DFT results

1. Y6Pt2Te3S [No. 12]: r²SCAN+rVV10 energy above hull 40 meV/atom, cohesive energy 5.68 eV/atom, states at Fermi level 0.49 per eV per atom, unenhanced Sommerfeld coefficient 14.0 mJ/(mol K²), density 7.00 g/cm³, formation energy with spin-orbit coupling -1.603 eV/atom
2. zirconium aluminum oxide (Zr6AlO) [No. 148]: r2SCAN energy above hull 89 meV/atom, cohesive energy 5.90 eV/atom, states at Fermi level 0.87 per eV per atom, unenhanced Sommerfeld coefficient 16.40 mJ/(mol K²), density 6.18 g/cm³
3. Fe2GeP [No. 14]: r2SCAN energy above hull 83 meV/atom, cohesive energy 4.32 eV/atom, states at Fermi level 0.51 per eV per atom, unenhanced Sommerfeld coefficient 4.80 mJ/(mol K²), density 7.17 g/cm³
4. Ca-Pd compound CaPd12 [No. 191]: r2SCAN energy above hull 95 meV/atom, cohesive energy 4.03 eV/atom, states at Fermi level 1.24 per eV per atom, unenhanced Sommerfeld coefficient 37.8 mJ/(mol K²), density 10.23 g/cm³
5. BiVSe2 [C2]: r2SCAN energy above hull 73 meV/atom, cohesive energy 3.66 eV/atom, states at Fermi level 0.17 per eV per atom, unenhanced Sommerfeld coefficient 1.56 mJ/(mol K²), density 7.03 g/cm³, formation energy with spin-orbit coupling -0.651 eV/atom
6. Sc5HfAl2 [Pbam]: r2SCAN energy above hull 58 meV/atom, cohesive energy 4.44 eV/atom, states at Fermi level 0.81 per eV per atom, unenhanced Sommerfeld coefficient 15.20 mJ/(mol K²), density 4.41 g/cm³, formation energy with spin-orbit coupling -0.232 eV/atom
7. lanthanum rhodium platinum phosphide (La2Rh3PtP4) [No. 115]: r2SCAN energy above hull 39 meV/atom, cohesive energy 5.55 eV/atom, states at Fermi level 0.45 per eV per atom, unenhanced Sommerfeld coefficient 10.6 mJ/(mol K²), density 8.74 g/cm³, formation energy with spin-orbit coupling -1.201 eV/atom
8. Pd3Sn2Ge [P21/m]: r2SCAN energy above hull 63 meV/atom, cohesive energy 4.20 eV/atom, states at Fermi level 0.32 per eV per atom, unenhanced Sommerfeld coefficient 4.44 mJ/(mol K²), density 9.46 g/cm³, formation energy with spin-orbit coupling -0.407 eV/atom